Calculated properties

At the r²SCAN level, Al3RhZn [P2_1/c, no. 14] shows an E_above_hull of 63 meV per atom, an atomization energy per atom of 4.03 eV atom⁻¹, a DOS at E_F of 0.02 per eV per atom, a Sommerfeld constant without mass enhancement of 0.25 mJ/(mol K²) and a D_calc of 5.54 g/cc.
At the r²SCAN level, FeSi3Zr3 [C2/m, no. 12] shows an E_above_hull of 9 meV per atom, an atomization energy per atom of 5.96 eV atom⁻¹, a DOS at E_F of 0.42 per eV per atom, a Sommerfeld constant without mass enhancement of 6.86 mJ/(mol K²) and a D_calc of 5.88 g/cc.
According to PBEsol+DMFT, BC3Ru2 [Fmm2, no. 42] has a coefficient of the T-linear term in the electronic heat capacity of 9.522 mJ/(mol K²).
According to r²SCAN, Pt2ScY [Amm2, no. 38] has an E_above_hull of 61 meV per atom, an atomization energy per atom of 6.16 eV atom⁻¹, a DOS at E_F of 0.69 per eV per atom, a Sommerfeld constant without mass enhancement of 6.52 mJ/(mol K²), a D_calc of 10.65 g/cc and an energy of formation including the spin-orbit interaction of -1.250 eV atom⁻¹.
At the GGA-PBEsol level, Nb3Rh [Pm-3n, no. 223] shows a min. optical phonon freq. at Γ (imag. as negative) of 108.4 cm^-1, a mean coefficient of linear thermal expansion at room temperature of 5.674 ×10⁻⁶ K⁻¹, a thermodynamic Grüneisen parameter γ_th at room temperature of 1.550, an isobaric heat capacity at room temperature of 97.60 J/(mol K) and an entropy at 298.15 K of 133.24 J/(mol K).
According to r²SCAN, TiW5 [Cmmm, no. 65] has an E_above_hull of 0.0 meV per atom, an atomization energy per atom of 7.50 eV atom⁻¹, a DOS at E_F of 0.44 per eV per atom, a Sommerfeld constant without mass enhancement of 6.18 mJ/(mol K²), a D_calc of 16.94 g/cc and an energy of formation including the spin-orbit interaction of -0.064 eV atom⁻¹.
At the r²SCAN level, GaPdRh2Sc4 [R-3m, no. 166] shows an E_above_hull of 41 meV per atom, an atomization energy per atom of 5.14 eV atom⁻¹, a DOS at E_F of 0.48 per eV per atom, a Sommerfeld constant without mass enhancement of 8.96 mJ/(mol K²) and a D_calc of 6.68 g/cc.
According to r²SCAN, La2CoIr3As4 [P-4m2] has an E_above_hull of 39 meV per atom, an atomization energy per atom of 5.41 eV atom⁻¹, a DOS at E_F of 0.44 per eV per atom, a Sommerfeld constant without mass enhancement of 10.4 mJ/(mol K²), a D_calc of 10.86 g/cc and an energy of formation including the spin-orbit interaction of -0.855 eV atom⁻¹.
According to r²SCAN, harmonic, at constant volume, Ca2O8Ti3 [C2/m, no. 12] (element: Ti) has a lattice specific heat at 298 K in the harmonic approximation (r2SCAN) of 244 J/(mol K).
According to r²SCAN, AlBa2Pd2 [C2/c, no. 15] has an E_above_hull of 29 meV per atom, an atomization energy per atom of 3.79 eV atom⁻¹, a DOS at E_F of 0.28 per eV per atom, a Sommerfeld constant without mass enhancement of 3.25 mJ/(mol K²) and a D_calc of 6.28 g/cc.
According to r²SCAN, O4PdTi [Cmmm, no. 65] has an E_above_hull of 26 meV per atom, an atomization energy per atom of 5.22 eV atom⁻¹, a DOS at E_F of 0.019 per eV per atom, a Sommerfeld constant without mass enhancement of 0.24 mJ/(mol K²) and a D_calc of 5.74 g/cc.
At the r²SCAN level, Ge2RhY3 [Pnma, no. 62] shows an E_above_hull of 11 meV per atom, an atomization energy per atom of 5.25 eV atom⁻¹, a DOS at E_F of 0.39 per eV per atom, a Sommerfeld constant without mass enhancement of 5.58 mJ/(mol K²) and a D_calc of 6.18 g/cc.
According to r²SCAN, CFe11TiY [Imm2, no. 44] has an E_above_hull of 85 meV per atom, an atomization energy per atom of 4.90 eV atom⁻¹, a DOS at E_F of 0.45 per eV per atom, a Sommerfeld constant without mass enhancement of 14.8 mJ/(mol K²) and a D_calc of 7.08 g/cc.
At the r²SCAN level, P7Pd9Zr5 [Amm2, no. 38] shows an E_above_hull of 0.0 meV per atom, an atomization energy per atom of 5.25 eV atom⁻¹, a DOS at E_F of 0.28 per eV per atom, a Sommerfeld constant without mass enhancement of 14.1 mJ/(mol K²) and a D_calc of 8.19 g/cc.
At the r²SCAN level, ZrTaC2 [R-3m] shows a S_vib at 50 K of 4.4 J/(mol K), a S_vib at 100 K of 18.8 J/(mol K), a S_vib at 200 K of 48.8 J/(mol K), a S_vib at 298 K of 75.2 J/(mol K), a S_vib at 600 K of 134.4 J/(mol K) and a S_vib at 1000 K of 182.4 J/(mol K).
According to r²SCAN, Ag3F10Rb4 [I4/mmm, no. 139] has an E_above_hull of 2 meV per atom, an atomization energy per atom of 3.36 eV atom⁻¹, a DOS at E_F of 0.24 per eV per atom, a Sommerfeld constant without mass enhancement of 9.7 mJ/(mol K²) and a D_calc of 4.80 g/cc.
According to r²SCAN, Mn5SiP2 [Immm] has an E_above_hull of 104 meV per atom, an atomization energy per atom of 3.84 eV atom⁻¹, a DOS at E_F of 0.52 per eV per atom, a Sommerfeld constant without mass enhancement of 9.68 mJ/(mol K²) and a D_calc of 5.57 g/cc.
According to r²SCAN+rVV10, Br4NbOTl [C2, no. 5] has a heat capacity at constant volume (50 K) of 82.6 J/(mol K), a heat capacity at constant volume (100 K) of 124.6 J/(mol K), a heat capacity at constant volume (200 K) of 152.6 J/(mol K), a heat capacity at constant volume (298 K) of 161.7 J/(mol K), a heat capacity at constant volume (600 K) of 170.8 J/(mol K) and a heat capacity at constant volume (1000 K) of 172.9 J/(mol K).
According to r²SCAN, Ag2La5Rh2 [Cmce, no. 64] has an E_above_hull of 48 meV per atom, an atomization energy per atom of 4.50 eV atom⁻¹, a DOS at E_F of 1.05 per eV per atom, a Sommerfeld constant without mass enhancement of 22.32 mJ/(mol K²) and a D_calc of 7.45 g/cc.
According to r²SCAN, ILiO4 [P2_1/c, no. 14] has a S_vib at 50 K of 16.8 J/(mol K), a S_vib at 100 K of 45.0 J/(mol K), a S_vib at 200 K of 97.8 J/(mol K), a S_vib at 298 K of 139.2 J/(mol K), a S_vib at 600 K of 227.4 J/(mol K) and a S_vib at 1000 K of 299.4 J/(mol K).
According to r²SCAN, harmonic, at constant volume, Ge4LiSc4 [Pnma, no. 62] has a lattice specific heat at 298 K in the harmonic approximation (r2SCAN) of 207.0 J/(mol K).
At the r²SCAN+U, harmonic, at constant volume level, Ni4O17Pr8 [C2, no. 5] (element: O) shows a phonon heat capacity at 298 K in the harmonic approximation (r2SCAN+U) of 597 J/(mol K).
At the r²SCAN level, WC-type NNb shows an E_above_hull of 6 meV per atom, an atomization energy per atom of 6.94 eV atom⁻¹, a DOS at E_F of 0.08 per eV per atom, a Sommerfeld constant without mass enhancement of 0.40 mJ/(mol K²) and a D_calc of 8.17 g/cc. As measured, NNb (NaCl type, Fm-3m) has a cohesive energy of 7.49 eV per atom. As measured, NNb (cubic, Fm-3m) has a density of 8.36 g/cm³ (theoretical density). As measured, NNb (phase not stated) has a Sommerfeld coefficient of 2.6 mJ/(mol K²) (low-temperature specific heat).
At the r²SCAN level, V2Pd3 [I4/mmm] shows an E_above_hull of 36 meV per atom, an atomization energy per atom of 4.59 eV atom⁻¹, a DOS at E_F of 1.06 per eV per atom, a Sommerfeld constant without mass enhancement of 12.45 mJ/(mol K²) and a D_calc of 9.62 g/cc.